DFT results

Crystal & Space group & Functional & CIELAB lightness L* & a* (CIELAB colour) & b* value & C* \\
\hline
ZrTi2C3 & P-3m1 & DFT-r2SCAN & 73 & 0.00 & 2 & 2 \\